DFT results

TiSiC₂ [Pmc2₁, no. 26] by PBEsol → conventional cell volume 88.52 Å³, number of atoms in the cell 8
NaCuNiSe₂ [Cm, no. 8] by r2SCAN → conventional cell volume (10 atoms) 185.9 Å³